Computed values

## MgSc$_2$O$_4$ in Fd$\bar{3}$m
r2SCAN results
highest polar LO phonon frequency: 700 cm^-1

## Sr$_2$TmNbO$_6$ in Imm2
r2SCAN results
remark: 4f levels left out
slope of E$_g$ versus pressure: 12.7 meV/GPa
calculated volumetric deformation potential of the energy gap: -1.85 eV
calculated change in the smallest direct energy gap per unit volumetric strain: -1.85 eV
bulk modulus (K): 145 GPa

## CrNi$_2$Ir in P4/mmm
r²SCAN + SOC results
Cr orbital moment for magnetization along the c axis: 0.018 μB
Ni orbital moment for magnetization along the c axis: 0.029 μB

## Sr$_3$SiO$_5$ (strontium oxyorthosilicate) in P4/ncc
r2SCAN results
rigidity modulus: 51.2 GPa
E: 121 GPa
Poisson's coefficient ν: 0.18
crystal density: 4.72 g/cm^3
bulk modulus (K): 58.9 GPa
A$_U$: 0.63

## Zr2TaCo2 in I4/mmm
revTPSS results
site magnetic moment (max.): 1.10 μB
saturation magnetisation μ_0M_s: 0.00 T
Fermi-level spin polarization magnitude: 0.00 %
energy gain of the FM state over the most stable alternative spin configuration: -13 meV per magnetic atom

## VFeCu in Cmcm
r²SCAN + SOC results
spin magnetization: 0.15 T

## La$_3$FeSiS$_7$ in P6$_3$
r2SCAN results
second-order elastic constant C$_{11}$: 103 GPa
second-order elastic constant C$_{12}$: 47.0 GPa
second-order elastic constant C$_{13}$: 50.6 GPa
second-order elastic constant C$_{33}$: 89.1 GPa
second-order elastic constant C$_{44}$: 35.2 GPa

## Ca3Mn2O6 in I4/mmm
r²SCAN+U results
basal-plane hole effective mass: 7.5 m_0
c-axis hole effective mass: 1.1 m_0

## Ce$_2$BiN in P4/nmm
r²SCAN+rVV10 results
abs(m$_{spin}$) on Ce (SOC): 0.86 μB
total spin moment M$_{spin}$ with spin–orbit coupling (SOC): 1.91 μB per formula unit

## AgInS$_2$ (silver indium disulfide) in Pna2$_1$
PBEsol results
strong-absorption onset (α = 10 μm⁻¹): 2.159 eV
reflectance at 589 nm: 25.45 %
n(589 nm): 2.960
589 nm extinction coefficient: 0.448
n(193 nm): 2.082
193 nm extinction coefficient: 1.751
expt.: AgInS2 (chalcopyrite, I-42d): refractive index 2.5

## KFeHfS$_3$ in P2$_1$/m
r2SCAN results
V$_{zz}$ at the K nucleus: -1.29 ×10²¹ V/m²
K quadrupolar asymmetry parameter η$_Q$: 0.37
K quadrupolar coupling constant C$_Q$ (absolute value): 1.88 MHz
maximum potassium nuclear quadrupole resonance (NQR) frequency: 0.962 MHz
V$_{zz}$ at the Fe nucleus: -8.56 ×10²¹ V/m²
Fe quadrupolar asymmetry parameter η$_Q$: 0.26

## C$_{24}$H$_{31}$KN$_4$O$_{16}$ in P$\bar{1}$
r²SCAN+rVV10 results
electron mass 18° off the [11$\bar{1}$] direction: 13 m_0
electron mass 16° off the [1$\bar{1}$1] direction: 26 m_0